Pb4S3Se [P4/mmm] by r2SCAN meta-GGA => cell volume V 219.1 Å³, number of atoms in the cell 8